According to r2SCAN, Ni4CuZn5 (P4/mmm) has a width of the photon-energy range with hyperbolic dispersion of 0.00 eV and a mean interband ε″ (800–2500 nm) of 24.

At the r2SCAN level, CaSiO3 (calcium metasilicate) (C2/c) shows a ratio of bulk to shear moduli (K/G) of 1.82, a longitudinal sound velocity of 6.71 km s⁻¹, a transverse elastic wave velocity v_t of 3.78 km s⁻¹, a Debye velocity of 4.20 km s⁻¹, a Debye temperature of 539 K and a minimal lattice thermal conductivity (k_min) of 1.5 W/m·K. Experimentally, CaSiO3 (wollastonite, P-1) has a longitudinal speed of sound of 7.48 km/s, a transverse speed of sound of 4.26 km/s and a Debye temperature of 594 K (from elastic constants).

According to r²SCAN + spin-orbit coupling, LiTlHgF6 (P-31c) has a valence-band spin splitting of 0.00 meV, a linear spin-splitting coefficient for holes of 0.00 eV Å, a conduction-band spin splitting of 0.00 meV and a conduction-band spin-splitting coefficient α of 0.00 eV Å.

According to WC, LaCr2AlO6 (R3) (remark: not the ground state) has a magnetic moment per atom of 0.60 μB/atom.

At the r²SCAN+rVV10 level, C20H22N8Pd (P-1) shows an electron effective mass at 6° from the b axis of 1.3 m_0 and a m_e* (9° from [100]) of 8.9 m_0.

At the r2SCAN level, SrPtCuAs2 (P4/nmm) shows a mean atomic volume of 19.6 Å3/atom.

At the r2SCAN level, Y2Ag5F12 (C2/m) shows an electron effective mass m_e* along the b direction of 12 m_0.

According to HSE06, C30H38O6 (P-1) has a calculated band gap of 2.65 eV.

At the phonons at Γ and the response to a field (r²SCAN+rVV10) level, CsSbS2 (P21/c) shows a static dielectric constant ε_s (AMSET input) of 16.6 and an effective polar optical phonon energy ħω_po of 16 meV.

According to r²SCAN+U shifted to the HSE06 gap, Y3CrO6 (R-3) has a static index of refraction (electronic only) of 1.93, an electronic part of the relative permittivity (ε_el) of 3.71, a refractive index at 589 nm of 1.96, a long-wavelength Δn of 0.020, a refractive-index anisotropy at 589 nm of 0.021 and an Abbe no. of 44.

According to r²SCAN+rVV10, La2Te (Cmcm) has an average Bader volume of La of 30.3 Å³ and an average Bader volume of Te of 38.9 Å³.

At the PBEsol level, rhombohedral perovskite LaNiO3 shows an electronic density of states near the Fermi level (within about 0.4 eV) of 0.390 states/eV per atom, a near-E_F spin polarization of -11.40 % and a largest on-site spin moment of 0.202 Bohr magnetons.

According to r²SCAN+rVV10, Na2Zn2(C2O4)3·2H2O (P2_1/c) has a mean atomic volume of 10.8 Å3/atom.

According to LDA, K2MnCl4Br2 (I4/mmm) (+2.4% uniaxial strain along [001], other dimensions held) (remark: doubtful) has a hole effective mass (harmonic mean over directions) of 1.243 m_0.

At the r2SCAN level, LaRh6Si4 (P-6m2) shows a T_c (μ* = 0.10) of 0.00 K and a T_c (μ* = 0.16) of 0.00 K.

According to r²SCAN+rVV10, SbO2 (antimony tetroxide) (Fd-3m) has a Drude plasma frequency for E ∥ a of 0.48 eV, a Drude plasma frequency for E ∥ b of 0.48 eV, a plasma frequency for light polarized along c of 0.48 eV and a ħω_p (largest principal component) of 0.48 eV.

At the HSE06 + spin-orbit coupling level, electrons in Sb2O3 (antimony trioxide) (Pccn) shows a maximum PF/τ at 300 K of 5.6 ×10¹⁰ W/(m K² s), a maximum PF/τ at 600 K of 16 ×10¹⁰ W/(m K² s) and a maximum PF/τ at 900 K of 29 ×10¹⁰ W/(m K² s).

At the r²SCAN+rVV10 with HSE06 band edges level, rhombohedral YOF(0001) covered by cubic CdF2(111) shows a valence band discontinuity ΔE_v (positive if higher in the film) of -2.40 eV and a conduction band discontinuity ΔE_c (positive if higher in the film) of -3.84 eV.

At the r²SCAN+rVV10 level, Rb3ThBr7 (Cm) shows an E_form of -1.98 eV atom⁻¹.

At the r²SCAN+rVV10 level, M'-type GdTaO4(001) covered by monoclinic Bi2O3(010) shows a work of separation of 0.859 J/m^2, a shortest nearest-neighbour distance across the interface of 2.00 angstrom and an interfacial dipole energy of -1.41 eV.

At the r2SCAN level, La5Mg4Ag (P4/mmm) shows a relative change in magnetic moment per unit volumetric strain, (dM/M)/(dV/V) of 3.61 and a bulk modulus −V(∂P/∂V) of 37.2 GPa.

At the HISS level, the (010) facet of MgPb2SSe2 (Imm2) (11.8 Å thick film) shows a valence band maximum below the vacuum level of 4.71 eV.

According to r2SCAN, Hf2ZnB2 (Cmmm) has a density of 11.36 g/cm3, an E_compound − E_competing phases of -11 meV/atom, a cohesive energy of 6.09 eV atom⁻¹ and a N(E_F) of 0.19 per eV per atom.

According to r2SCAN, SrPd4Sn6 (I-42m) has a reflectance at 450 nm of 60 %, a reflectance at 550 nm of 61 %, a reflectance at 633 nm of 62 % and a reflectance at 650 nm of 63 %.